LiIn7Ge7O28S (P1) | r²SCAN | volume of the conventional unit cell (44 atoms) 560.6 Å³
Hf3GeO8 (P-43m) | GGA-PBEsol | volume of the conventional unit cell 125.5 Å³ | number of formula units Z 1 | volume per atom 10.46 Å³
ordered AlP0.25Sb0.25As0.5 (Cm) | GGA-PBE | volume of the conventional unit cell (16 atoms) 389.9 Å³
Ac2PoO2 (I4/mmm) | r²SCAN | volume of the conventional unit cell 255.0 Å³ | number of atoms in the cell 10 | volume per atom 25.50 Å³
SnPb3Ca2Sb2 (P-4m2) | GGA-PBE | volume of the conventional unit cell (8 atoms) 233.8 Å³ | volume per atom 29.23 Å³
PtNiZr2 (Pmc2_1) | MACE-MPA-0 (machine-learned potential) | volume of the conventional unit cell (8 atoms) 145.8 Å³
CrB-type NbB | r²SCAN | volume of the conventional unit cell (8 atoms) 91.36 Å³ | volume per atom 11.42 Å³
Mo3Nb (Fm-3m) | PBEsol+SOC | volume of the conventional unit cell 253.6 Å³ | number of atoms in the cell 16
IrCo2 (I4/mcm) | GGA-PBEsol | volume of the conventional unit cell 156.0 Å³ | number of atoms in the cell 12
SnTiBa2O6 (Pmm2) | GGA-PBE | volume of the conventional unit cell (Z = 1) 139.7 Å³
Li7F (P-3m1) | r²SCAN+rVV10 | volume of the conventional unit cell (16 atoms) 271.5 Å³ | volume per atom 16.97 Å³
ThPt3 (P63/mmc) | r²SCAN | volume of the conventional unit cell (16 atoms) 300.6 Å³
Sn6Mn6Hf (P6/mmm) | r²SCAN (remark: doubtful) | volume of the conventional unit cell (Z = 1) 244.0 Å³
PtNi4CuAl6 (Pm) | GGA-PBEsol | volume of the conventional unit cell (Z = 1) 148.3 Å³
As2Te3 (P6_3cm) | r²SCAN+rVV10 | volume of the conventional unit cell 319.1 Å³ | number of formula units Z 2
Au2InN (P4/mmm) | MACE-MPA-0 (machine-learned potential) | volume of the conventional unit cell (4 atoms) 91.28 Å³